orthorhombic As2GeK2 (#72), germanium antisite on the arsenic site (Ge_As) by DD-RSH-CAM → transition level above valence band (+1/0) 0.01 eV, transition level below conduction band (+1/0) 1.95 eV, transition level above valence band (0/-1) 1.27 eV, transition level below conduction band (0/-1) 0.70 eV